## RbNaPuF6 [P-31c]
r²SCAN+U results
energy above hull (E_hull): 81 meV per atom
mass density: 4.24 g/cc

## Ba3SrO4 [Pm-3m, cubic]
HSE06 results
computed direct band gap: 3.458 eV

## MnFeCu2Te4 [P-42m, tetragonal]
r²SCAN results
electronic density of states near the Fermi level (within about 0.4 eV): 0.514 states/eV per atom
largest atomic spin magnetic moment: 3.907 μB

## pyrochlore Hg2Ru2O7
r²SCAN results
single-crystal elastic constant C11: 276 GPa
single-crystal elastic constant C12: 136 GPa
single-crystal elastic constant C44: 92.6 GPa

## Fm-3m HfO2(110) on P-4m2 AlInP2(100) [zincblende (110)]
r²SCAN+rVV10 results
work of separation W_sep: 1.36 J m⁻²
shortest interatomic distance across the interface: 1.71 Å
interfacial dipole energy: -1.76 eV

## LaMg14Ni [Amm2]
r²SCAN results
volume: 23 Å³/atom

## C-type scandium(III) oxide, B at an interstitial site (B_i)
r²SCAN with HSE06 band edges results
remark: further charges may be stable
unpaired electron count at charge +3: 0.00
unpaired electron count at charge +1: 0.00
unpaired electron count at charge 0: 1
unpaired electron count at charge -1: 0.00

## Fe6Ga2Al [C2/m, monoclinic], (100) surface, thickness t = 5.9 Å
r²SCAN results
mean NN distance: 2.468 Å
slab thickness d between the centres of the outermost atoms: 5.120 Å
smallest interatomic separation: 2.383 Å

## Be2Si2AsP3 [C2], Sn on As's site
the study of a defect (r²SCAN, against HSE06's band edges) results
formation energy of the defect with the Fermi level at mid-gap, under growth conditions that favour it: 1.93 eV
defect formation energy at mid-gap on the lowest-energy site under the most favorable growth conditions: 1.93 eV

## amorphous silicon titanium niobium oxide (Si0.37Ti0.32Nb0.31O2.155)
r²SCAN+rVV10 results
remark: a learned potential made the glass
electronic contribution to the dielectric constant: 3.69
relative permittivity εr (static): 13.8

## MgZrAuZn [F-43m]
r²SCAN results
D(EF) with spin-orbit interaction: 0.37 per eV per atom

## Ga2Si2O7 [P2_1/c, monoclinic], at a temperature of 300 K
r²SCAN results
phonon frequency below which 50% of the heat is carried for a grain size of 100 nm: 93 1/cm
phonon frequency below which 90% of the heat is carried for a grain size of 100 nm: 238 1/cm

## Cu3AgZn2Si2Te8 [C2, monoclinic], (010) plane strained biaxially by -0.5%
r²SCAN results
lowest photon energy hν with α ≥ 10 μm⁻¹: 1.512 eV
589 nm reflectivity: 30.41 %
n(589 nm): 3.320
extinction coefficient at 589 nm: 0.648
n(193 nm): 1.692
extinction coefficient at 193 nm: 2.165

## Cs2TlBiF6 [Fm-3m, cubic], electrons in the conduction band
r²SCAN+SOC results
thermopower at 900 K for a doping level of 1e+18 cm⁻³: -541 μV K⁻¹
thermopower at 900 K for a doping level of 1e+19 cm⁻³: -345 μV K⁻¹
thermopower at 900 K for a doping level of 1e+20 cm⁻³: -164 μV K⁻¹

## La2Ir2In [C2/c, monoclinic]
r²SCAN results
Drude plasma energy ħΩ_p: 2.26 eV
vF,rms: 2.84 ×10⁵ m/s
ρλ: 30.3 ×10⁻¹⁶ Ω m²
ωp,min: 2.09 eV
largest principal value of ωp: 2.52 eV
ρλ product along the best axis: 26.4 ×10⁻¹⁶ Ω m²

## CsScF4 [Pmmn, orthorhombic]
HSE06 results
computed direct gap Eg^dir: 8.59 eV
computed band gap with SOC: 8.58 eV

## KTl2YF6 [P2_1/c, monoclinic]
r²SCAN results
4d-projected electron count per Y site in the occupied bands: 1.0
Y 4d-band center vs. VBM (occupied states): -2.86 eV
2p-projected electron count per F site in the occupied bands: 5.6
F 2p-band center vs. VBM (occupied states): -2.11 eV

## Mg3Zn [Cmcm, orthorhombic]
r²SCAN results
Vzz(Zn): -3.46 ×10²¹ V/m²
quadrupole asymmetry parameter for zinc: 0.76
Zn quadrupolar coupling magnitude: 10.2 MHz
highest nuclear quadrupole resonance frequency of zinc: 2.81 MHz

## HfZr2Zn2 [P4/mbm, tetragonal]
r²SCAN results
ε′(633 nm): -1.9
imaginary part of the dielectric function at 633 nm: 11

## Y2MgC [P6_3/mmc, hexagonal]
r²SCAN results
density of electronic states at εF: 0.43 per eV per atom

## TiNi9Sn2 [P4/mmm]
r²SCAN results
ρλ figure of merit along the worst transport axis: 32.4 ×10⁻¹⁶ Ω m²

## Ca2Ir2Ge2B [C2/m, monoclinic]
r²SCAN results
average Bader charge of Ca: 1.43 e
average Bader charge of Ir: -1.34 e
average Bader charge of Ge: -0.18 e
average Bader charge of B: 0.19 e

## Ac2Rh2I [P-6m2, hexagonal]
r²SCAN+rVV10 results
volume: 30 Å³/atom

## CuNbO3 [P21/c], electrons
r²SCAN+SOC results
remark: The undoped crystal's own electrons and holes change the coefficient by 10 μV/K or more up to 10¹⁸ per cm³ at 600 K and up to 10¹⁹ at 900 K, and the second set's often at heavier doping and lower temperature too. Those values hang on the gap, and on giving electrons and holes the same relaxation time. r2SCAN usually makes a gap too narrow. HSE06 gives these bands a gap of 1.80 eV
thermopower at room temperature for a doping level of 1e+18 cm⁻³: -552 μV K⁻¹
thermopower at room temperature for a doping level of 1e+19 cm⁻³: -356 μV K⁻¹
thermopower at room temperature for a doping level of 1e+20 cm⁻³: -176 μV K⁻¹
thermopower at room temperature for a doping level of 1e+21 cm⁻³: -82 μV K⁻¹

## BaRh4O8 [R-3m, rhombohedral]
r²SCAN results
5p-projected electron count per Ba site in the occupied bands: 5.9
mean energy of the filled barium 5p states measured from the Fermi level: -12.24 eV
4d-projected electron count per Rh site in the occupied bands: 7.1
mean energy of the filled rhodium 4d states measured from the Fermi level: -2.73 eV
2p-projected electron count per O site in the occupied bands: 4.8
mean energy of the filled oxygen 2p states measured from the Fermi level: -4.21 eV

## monolayer WSSe (Se side down) on Tl(10-10)
r²SCAN+rVV10 with HSE06 band edges results
remark: this method failed a lab check: a barrier's change between two contacts, against spectra
Schottky barrier to the conduction band: 0.594 eV
Schottky barrier to the valence band: 1.336 eV

## BaPa2N4 [Fd-3m]
r²SCAN results
density-of-states mass of conduction electrons: 2.2 mₑ
NC (300 K): 8.3e+19 cm^-3
energy of the next conduction band above the lowest one: 0.00 eV
hole mass: 1.6 mₑ
density-of-states mass md* for holes: 3.1 mₑ
300 K effective density of valence-band states NV: 1.4e+20 cm^-3

## Na2I3Br6 [C2/c, monoclinic]
r²SCAN+rVV10 results
Drude plasma energy ħΩ_p: 1.61 eV
vF,rms: 3.19 ×10⁵ m/s
ρλ: 63.2 ×10⁻¹⁶ Ω m²
ωp,min: 0.44 eV
largest principal value of ωp: 2.69 eV
ρλ product along the best axis: 23.4 ×10⁻¹⁶ Ω m²

## KCuTe [P6_3/mmc, hexagonal], bands: hse06, direction: fastest, kelvin: 300, field: 100, length: 50
ensemble Monte Carlo (on r²SCAN's valleys corrected by HSE06) results
electron vd,max: 1.03 10⁷ cm/s
applied field needed to bring electrons to 90% of their highest drift velocity: 14 kV/cm
threshold field Eth for peak electron velocity: 18 kV/cm
(v_peak − vd(2E_peak))/v_peak for electrons: 35 %
electron drift velocity vd at E = 100 kV/cm: 0.40 10⁷ cm/s
average energy per electron in an electric field of 100 kV/cm: 0.518 eV

## MgCd3Br8 [R-3m, rhombohedral]
r²SCAN+rVV10 shifted to the HSE06 gap results
direct absorption onset at α = 1 μm⁻¹: 4.39 eV
computed offset of the absorption onset above the band gap: 0.22 eV
direct absorption onset at α = 10 μm⁻¹: 5.11 eV
direct-transition absorption coefficient α(589 nm): 0.00 per μm
ideal solar cell efficiency for a 0.5 μm thick absorber with direct absorption only: 0.0 %

## Na4Sc3SbSe8 [R-3m]
r²SCAN results
Vzz(Sc): 0.46 ×10²¹ V/m²
quadrupole asymmetry parameter for scandium: 0.14
Sc quadrupolar coupling magnitude: 2.44 MHz
highest nuclear quadrupole resonance frequency of scandium: 0.521 MHz
Vzz(Sb): -2.16 ×10²¹ V/m²
quadrupole asymmetry parameter for antimony: 0.00

## wurtzite-stannite Cu2CdGeS4 [Pmn21], (110) surface, ending in CdS over CuS
r²SCAN results
surface energy per unit area: 0.3 J m⁻²